Simulation summary

At the HISS level, neutral H_i in ScCoZn (P31m) (27 atoms per supercell) shows a density of states within about 0.4 eV of the Fermi level of 0.515 states/eV per atom.
According to TM, Rh3PO7 (R3m) (remark: doubtful: the average over energy may be far from the value at the Fermi level itself, and can even change the other way) has a density of states within about 0.4 eV of the Fermi level of 0.496 states/eV per atom.
At the GGA-PBEsol level, Ru_Co (site 3 of 4) in Ir3Co4 (R3m) (25% Ru substitution) shows a density of states within about 0.4 eV of the Fermi level of 1.199 states/eV per atom, a spin polarisation near the Fermi level of -19.37 %, a net spin moment of the cell of 4.751 μB and a largest spin moment on one atom of 1.638 μB.
At the HSE level, a neutral Li-on-Nb antisite (site 3 of 3) in LiNb4O6 (Pmmm) (33-atom cell) (remark: doubtful: the average over energy may be far from the value at the Fermi level itself, and can even change the other way) shows a density of states within about 0.4 eV of the Fermi level of 0.144 states/eV per atom.
At the rVV10 level, InB5N4P2 (P-6m2) shows a density of states within about 0.4 eV of the Fermi level of 0.155 states/eV per atom.
At the HSE level, Re_Si in Ta2Si (I4/mcm) (1-in-8 replacement) shows a density of states within about 0.4 eV of the Fermi level of 0.470 states/eV per atom.
At the GGA-PBEsol level, Ta8Ru3Zn (P4/mmm) shows a density of states within about 0.4 eV of the Fermi level of 0.742 states/eV per atom, a shear modulus (Hill average) of 59.62 GPa, a Young's modulus (Hill average) of 164.9 GPa, an elastic constant C11 of 286.8 GPa, an elastic constant C12 of 262.4 GPa and an elastic constant C13 of 175.9 GPa.
According to HSE, a neutral Co vacancy (11-fold site) in Ti3Co2Pd2As4 (Pm) (33-atom cell) has a density of states within about 0.4 eV of the Fermi level of 0.332 states/eV per atom.
At the vdW-DF2 level, Pt2Cu3Ag3 (R-3m) (2:2 superlattice) shows a density of states within about 0.4 eV of the Fermi level of 0.351 states/eV per atom.
According to r2SCAN-L, AgInSe2 (R-3m) has a density of states within about 0.4 eV of the Fermi level of 0.325 states/eV per atom.
According to optPBE-vdW, TiWCo5RuAl4 (Pmmm) has a density of states within about 0.4 eV of the Fermi level of 0.574 states/eV per atom, a spin polarisation near the Fermi level of 15.99 % and a largest spin moment on one atom of 0.653 μB.
According to GGA-PBEsol, Pt3AgZn2 (P4/mmm) has a density of states within about 0.4 eV of the Fermi level of 0.308 states/eV per atom.
According to r²SCAN, Ti6AgSe8 (R-3) has a density of states within about 0.4 eV of the Fermi level of 0.811 states/eV per atom, a shear modulus (Hill average) of 9.11 GPa, a Young's modulus (Hill average) of 25.89 GPa, an elastic constant C11 of 66.05 GPa, an elastic constant C12 of 38.80 GPa and an elastic constant C13 of 48.39 GPa.
At the HSE level, BaMg2 (C2/c) shows a density of states within about 0.4 eV of the Fermi level of 0.765 states/eV per atom.
According to GGA-PBEsol, Si_C (site 3 of 3) in TaNb5C6 (P-3m1) (1-in-24 replacement) has a density of states within about 0.4 eV of the Fermi level of 0.347 states/eV per atom.
At the BEEF-vdW level, neutral B_i in La2AgSi2 (P4/mbm) (30 atoms per supercell) shows a density of states within about 0.4 eV of the Fermi level of 0.551 states/eV per atom.